HISS gives MnNb$_2$Ta$_2$ [#139] a DOS within ~0.2 eV of E$_F$ of 0.671 states/eV per atom. r2SCAN+rVV10 gives CePaTe4 [Imm2] a transport spin polarization P$_t$ of -39 %. r2SCAN gives Ir$_3$NiSc$_2$ [#166] a mean atoms-in-molecules (AIM) basin volume for Sc of 10.5 Å3, a mean atoms-in-molecules (AIM) basin volume for Ni of 12.2 Å3 and a mean atoms-in-molecules (AIM) basin volume for Ir of 20.4 Å3. HSE06 predicts that C on O's site next to Sc on Zr's site in monoclinic ZrO2 [P21/c] has a transition level (+1/-3) above E$_v$ of 3.31 eV and a transition level (+1/-3) below E$_c$ of 1.89 eV. r2SCAN gives Au$_4$CuZn$_5$ [#123] an unscreened Drude plasma frequency ħω_p of 8.52 eV, a lowest of the three principal unscreened plasma energies of 8.01 eV, a lowest bulk plasmon energy of 11.79 eV, a negative of the ratio of the real to the imaginary part of the permittivity at 633 nm of 1.4, an opaque-surface solar absorptance α$_{sol}$ of 19 % and a light transmittance τ$_v$ of a 10 nm layer of 31 %. r2SCAN gives Ga4P3As [R3m] a cell volume per atom of 20.9 Å³ per atom. r2SCAN+rVV10 with HSE06 band edges predicts that a film of Co(10$\bar{1}$0) [P6$_3$/mmc] on K$_2$HgO$_2$(001) [I4/mmm] (remark: this method failed a lab check: a barrier's change between two metals on one substrate) has an n-type Schottky barrier of 1.74 eV and a p-type Schottky barrier of 1.55 eV. r2SCAN gives Ga$_4$Ni$_5$V [#123] an unscreened Drude plasma frequency ħω_p of 5.10 eV, a lowest of the three principal unscreened plasma energies of 4.59 eV, a lowest bulk plasmon energy of 15.32 eV, a negative of the ratio of the real to the imaginary part of the permittivity at 633 nm of 0.10, an opaque-surface solar absorptance α$_{sol}$ of 42 % and a light transmittance τ$_v$ of a 10 nm layer of 33 %. r2SCAN predicts that InNa$_2$S$_4$Sc [#10] has a cell volume per atom of 20.6 Å³ per atom. r2SCAN+U+rVV10 gives Cl$_6$CsCu$_2$Rb$_2$ [#12] an on-site magnetic moment m_Cu of 0.32 μ_B. evGW0@PBEsol gives MgS$_3$Se$_2$Zn$_4$ [#160] a calculated E$_g$ (direct) of 2.922 eV. r2SCAN with HSE06 band edges predicts that the point defect Si$_{\mathrm{B}}$ in BNa$_3$P$_2$ [#14] (in the growth that favours it most) has an E$_f$(q = +1, E$_F$ = E$_{VBM}$) of 0.85 eV, an E$_f$(q = 0, E$_F$ = E$_{VBM}$) of 1.78 eV, an E$_f$(q = -1, E$_F$ = E$_{VBM}$) of 3.31 eV, an E$_f$(q = -2, E$_F$ = E$_{VBM}$) of 5.96 eV and an E$_f$(q = -3, E$_F$ = E$_{VBM}$) of 9.34 eV. r2SCAN predicts that Mg2Cu3Si [P63/mmc] has an average formation energy E$_f$ for a vacancy set of 1.20 eV. r2SCAN gives CaGaMgSr [#216] a mean net atomic charge of Sr from Bader analysis of 1.18 e, a mean net atomic charge of Ca from Bader analysis of 1.27 e, a mean net atomic charge of Mg from Bader analysis of -0.53 e and a mean net atomic charge of Ga from Bader analysis of -1.92 e. HSE06 + SOC gives the InAsP (81.25% P)–GaAsSb (37.5% Sb) heterointerface, (001) orientation, at the in-plane lattice constant of InP a conduction band lineup (GaAs$_{0.625}$Sb$_{0.375}$ measured from InAs$_{0.1875}$P$_{0.8125}$) of 0.132 eV, a valence band lineup (InAs$_{0.1875}$P$_{0.8125}$ measured from GaAs$_{0.625}$Sb$_{0.375}$) of -0.662 eV, a calculated energy gap of InAs$_{0.1875}$P$_{0.8125}$ of 1.166 eV and a calculated energy gap of GaAs$_{0.625}$Sb$_{0.375}$ of 0.637 eV. r2SCAN gives InIrO$_6$Ti [#102] a cell volume per atom of 11.3 Å³ per atom. HSE06 gives BePtS$_2$ [#131] a calculated band gap of 1.85 eV. r2SCAN gives MgO$_6$SnY$_2$ [#146] a refractive index for light polarized perpendicular to the c axis of 1.966 and a n (E ∥ c) of 1.917. r2SCAN+rVV10 predicts that CaCs$_2$Te$_4$Th [#10] has a calculated spin-orbit-corrected direct band-gap energy of 1.43 eV. As measured, Ca[B(OH)4]2 (P-1) has a density of 2.14 g/cm³ (frolovite). r2SCAN+rVV10 gives Ca[B(OH)4]2 [P-1] an energy above hull (E$_{hull}$) of 19 meV/atom, an E$_{coh}$ per atom of 4.73 eV/atom and a crystallographic density D$_x$ of 2.31 g/cm3. r2SCAN predicts that In$_3$Sc$_7$ [#71] has a total magnetic moment per atom of 0.38 μB per atom. r2SCAN predicts that AgCa$_3$Sn [#63] has an unscreened Drude plasma frequency ħω_p of 2.81 eV, a lowest of the three principal unscreened plasma energies of 2.24 eV, a lowest bulk plasmon energy of 10.57 eV, a negative of the ratio of the real to the imaginary part of the permittivity at 633 nm of 0.68, an opaque-surface solar absorptance α$_{sol}$ of 42 % and a light transmittance τ$_v$ of a 10 nm layer of 43 %. r2SCAN+rVV10 predicts that C$_{24}$H$_{28}$Nd$_2$O$_{26}$ [#2] has a first-neighbor distance r(H–O) of 0.97 Å, a first-neighbor distance r(H–C) of 1.08 Å, a first-neighbor distance r(C–O) of 1.26 Å, a C–C nearest-neighbor distance of 1.38 Å and a first-neighbor distance r(Nd–O) of 2.39 Å. r2SCAN predicts that BeInAlS4 [I-4] has a size of the In NMR quadrupolar coupling C$_Q$ of 70.2 MHz, a highest zero-field quadrupole resonance frequency of the In nuclei of 11.7 MHz, a principal component of the electric field gradient at the aluminum site of -0.24 ×10²¹ V/m², an EFG asymmetry parameter η at the Al site of 0.00, a size of the Al NMR quadrupolar coupling C$_Q$ of 0.864 MHz and a highest zero-field quadrupole resonance frequency of the Al nuclei of 0.259 MHz.